Calculated properties

| Compound | Method | Remark | Static dielectric constant ε⊥ of the film perpendicular to its plane |
|---|---|---|---|
| Fm-3m CaF2(110) on monolayer MoS2 | r2SCAN+rVV10 | this method missed its lab check | 6.94 |